At the DFT (r2SCAN) level, Sc2Co3Ga (R-3m, No. 166) (under 2.5 GPa) shows a volume change of -1.564 %.